DFT results

YFeRuGe2 (I-4m2) was studied in DFT (r2SCAN), where its Y 4d PDOS at EF (states/eV/Y atom) equals 0.46, its Fe 3d PDOS at EF (states/eV/Fe atom) equals 0.90, its Ru 4d PDOS at EF (states/eV/Ru atom) equals 0.66, its Ge 4s PDOS at EF (states/eV/Ge atom) equals 0.015 and its Ge 4p PDOS at EF (states/eV/Ge atom) equals 0.13.
RbNa2BN2 (I4/mmm) (on the lattice of KNa2BN2) was studied in hybrid DFT (HSE06), where its computed band gap equals 3.51 eV.
tripotassium vanadate (I-42m) (+2% biaxial strain in the (001) plane, other dimensions held) was studied in DFT (PBEsol), where its total (electronic + ionic) dielectric constant equals 7.2.
ReIn6O12 (R-3) was studied in hybrid DFT (HSE06), where its computed band gap equals 1.27 eV.